When YRhGeH₂ (P6₃/mmc) is calculated with DFT-r2SCAN, the volume of the unit cell is 127.4 Å³, the number of formula units Z is 2 and the volume per atom is 12.74 Å³.

When SnPt₂S₂Se₄ (C2) is calculated with PET-MAD-S 1.6+D3(BJ) (machine-learned potential), the volume of the unit cell is 403.1 Å³ and the number of atoms in the cell is 18.

We ran r2SCAN+rVV10 on Au₂O(SeO₃)₂ (Pba2) and found that its volume of the unit cell is 313.7 Å³ and its number of atoms in the cell is 22.

When HfTiCr₂N₄ (P2/m) is calculated with optB88-vdW, the volume of the unit cell is 78.37 Å³ and the number of formula units Z is 1.

We ran DFT-r2SCAN on TaNiP8 (P-31c) and found that its volume of the unit cell (20 atoms) is 304.2 Å³ and its volume per atom is 15.21 Å³.

We ran DFT-r2SCAN on EuAlO(BO₃) (P6̄) and found that its volume of the unit cell is 78.89 Å³, its number of atoms in the cell is 7 and its volume per atom is 11.27 Å³.

We ran DFT-r2SCAN on MnFe₂Pt₈ (C2/m) and found that its volume of the unit cell is 325.5 Å³ and its number of atoms in the cell is 22.

We ran r2SCAN+D3(BJ) on W₂SSe₃ (Imm2) and found that its volume of the unit cell is 478.3 Å³ and its number of formula units Z is 4.

We ran DFT-r2SCAN on Tl2NbBr2I4 (I4/mmm) and found that its volume of the unit cell (18 atoms) is 661.5 Å³.

When RuIrSi₂ (P2₁) is calculated with DFT-PBE, the volume of the unit cell (8 atoms) is 108.2 Å³.

We ran DFT-PBE on β-V₂H (C2/m) and found that its volume of the unit cell (6 atoms) is 58.06 Å³.

We ran AM05 on beta-CdTeO₃ and found that its volume of the unit cell is 1199 Å³ and its number of atoms in the cell is 80.

We ran DFT-HSE06 on Pt₄NiHg (P4/mmm) and found that its volume of the unit cell (6 atoms) is 92.08 Å³.

We ran DFT-r2SCAN on Sr₇H₁₂Br₂ (P6̄) and found that its volume of the unit cell (Z = 1) is 350.1 Å³.

We ran DFT (LDA) on MgAg₂Zn (P4/mmm) and found that its volume of the unit cell is 62.46 Å³ and its number of formula units Z is 1.

We ran PET-OMat-S (machine-learned potential) on B₂NP (P4̄m2) and found that its volume of the unit cell (8 atoms) is 69.09 Å³.